Computed values

At the r²SCAN+U level, K2BaMnRu2O9 (R-3m) shows a total magnetic moment of 0.00 μB/formula unit.
According to PBE+D3(BJ), VHfSSe3 (P3m1) (remark: another spin order may be lower) has a magnetic moment per formula unit of 1.03 μB.
According to r²SCAN+D4, tetragonal ZrOS (P4/nmm) has a total magnetic moment of 0.00 μB per formula unit.
According to r2SCAN meta-GGA, CsInO2 (I-42d) has a magnetic moment of 0.00 μB per formula unit.